Calculated properties

RuRh2 (space group I4/mmm); hybrid DFT (HSE06); density of electronic states g(E) within roughly 0.2 eV on either side of the Fermi level: 0.740 states/eV per atom; mean carrier speed at the Fermi energy: 6.955 10⁵ m/s
tetragonal ZrMnPd6 (space group P4/mmm); DFT (r2SCAN); G-modulus: 64 GPa; Young's modulus of elasticity: 170 GPa